Simulation summary

We ran PBEsol+DMFT on Fe6Mn3PdNi2 [P4/mmm] and found that its linear specific heat coefficient γ is 144.5 mJ/(mol K²).
We ran PBEsol+DMFT on TaVW6 [Cmmm, orthorhombic] and found that its linear specific heat coefficient γ is 7.744 mJ/(mol K²).
When the (10-10) facet of V2CrB6 [P6/mmm, hexagonal] (17.8 Å film) is calculated with PBEsol+DMFT, the linear specific heat coefficient γ is 15.768 mJ/(mol K²).
When PtPd2In [P4/mmm] is calculated with PBEsol+DMFT, the linear specific heat coefficient γ is 5.576 mJ/(mol K²).
We ran PBEsol+DMFT on Ti3Zn2Ga [P4/mmm] and found that its linear specific heat coefficient γ is 20.442 mJ/(mol K²).
When HfMoSe2Te2 [P-3m1] (on the lattice of HfZrSe2Te2) is calculated with PBEsol+DMFT, the linear specific heat coefficient γ is 5.136 mJ/(mol K²).
When NiAuSn [I4/mmm, tetragonal] is calculated with PBEsol+DMFT, the linear specific heat coefficient γ is 6.201 mJ/(mol K²).
We ran PBEsol+DMFT on CuAu-type NiPt (+4.5% shear strain between [001] and [100]) and found that its linear specific heat coefficient γ is 14.088 mJ/(mol K²). In the lab, unstrained Pt0.5Ni0.5 (alloy, disordered fcc, Fm-3m) shows a Sommerfeld coefficient of 12.81 mJ/(mol K²) (polycrystal, disordered, low-temperature specific heat).
We ran PBEsol+DMFT on ScBi3Ru2O9 [C2/m, monoclinic] and found that its linear specific heat coefficient γ is 50.37 mJ/(mol K²).
We ran PBEsol+DMFT on VFe3 [Fmmm, orthorhombic] and found that its linear specific heat coefficient γ is 47.24 mJ/(mol K²).
We ran PBEsol+DMFT on the (11-20) facet of W2MoCrN4 [P-6m2, hexagonal] (5.6 Å film) and found that its linear specific heat coefficient γ is 25.568 mJ/(mol K²).
We ran PBEsol+DMFT on PtNi4 [I4/m, tetragonal] (-4.5% uniaxial strain along [110]) and found that its linear specific heat coefficient γ is 70.20 mJ/(mol K²).
We ran PBEsol+DMFT on Ba2Ni2Al [Immm] and found that its linear specific heat coefficient γ is 10.800 mJ/(mol K²).
We ran PBEsol+DMFT on Mn23C6 [Fm-3m, cubic] (at 1.5 GPa) and found that its linear specific heat coefficient γ is 159.56 mJ/(mol K²).
We ran PBEsol+DMFT on a slab cut parallel to the (100) plane of NiHfAs2 (about 10 Å thick (on the ordered crystal's own axes)) and found that its linear specific heat coefficient γ is 5.920 mJ/(mol K²).
We ran PBEsol+DMFT on A15 triniobium germanide (Nb3Ge) (-1.5% biaxial strain in the (111) plane) and found that its linear specific heat coefficient γ is 15.972 mJ/(mol K²). Experimentally, unstrained Nb3Ge (Pm-3n) has a Sommerfeld coefficient of 30 mJ/(mol K²) (crystalline, heat capacity).